First-principles data

Q: What does r2SCAN give for Ca2Rh2GeSi (P4mm)?
A: The number of electrons in occupied 3p states per Si atom is 3.2 and the occupied Si 3p band center relative to the Fermi level is -3.35 eV.

Q: What does HSE06 give for Ba2Ca2SiGeTe8 (Pm)?
A: The calculated density is 4.923 g/cc, the nearest-neighbor distance averaged over all atoms is 2.748 Å, the lattice constant a is 7.453 Å, the cell length b is 7.628 Å, the unit cell dimension c is 9.166 Å and the β angle of the conventional unit cell is 107.1 deg.

Q: What does HSE06 with spin–orbit coupling give for mobile electrons in rhombohedral Cr2BaK2O8 (R-3m)?
A: The Seebeck coefficient at 900 K and a carrier concentration of 1e+18 cm⁻³ is -830 μV K⁻¹, the Seebeck coefficient at 900 K and a carrier concentration of 1e+19 cm⁻³ is -632 μV K⁻¹, the Seebeck coefficient at 900 K and a carrier concentration of 1e+20 cm⁻³ is -433 μV K⁻¹ and the Seebeck coefficient at 900 K and a carrier concentration of 1e+21 cm⁻³ is -235 μV K⁻¹.

Task: estimate the r2SCAN result for tetragonal Zn4Au2Ca (P42/mnm).
Answer: number of electrons in occupied 5d states per Au atom 9.8, occupied Au 5d band center relative to the Fermi level -5.23 eV, number of electrons in occupied 3d states per Zn atom 10 and occupied Zn 3d band center relative to the Fermi level -7.72 eV

Q: What does r2SCAN give for purple plague (Al2Au)?
A: The calculated density is 7.68 g/cc, the energy relative to competing phases is -183 meV/atom, the atomization energy per atom is 4.02 eV/atom and the density of states at the Fermi level is 0.29 per eV per atom.
In experiments on it, the density is 7.71 g/cm³ (fcc, X-ray density from lattice constant).

Q: What does r2SCAN+rVV10 give for monoclinic Bi6Au3Pt (P21/c)?
A: The number of electrons in occupied 5d states per Pt atom is 9.0, the occupied Pt 5d band center relative to the Fermi level is -3.52 eV, the number of electrons in occupied 5d states per Au atom is 9.7, the occupied Au 5d band center relative to the Fermi level is -4.77 eV, the number of electrons in occupied 6s states per Bi atom is 1.9 and the occupied Bi 6s band center relative to the Fermi level is -10.99 eV.

Task: estimate the r2SCAN+U result for tetragonal NbMnCaSrO6 (I-4m2).
Answer: VB1–VB2 splitting in the spin channel of the VBM 1.86 eV

Q: What does r2SCAN+rVV10 give for orthorhombic ordered Sb2Se1.5S1.5 (Pmc21)?
A: The K0 is 30 GPa.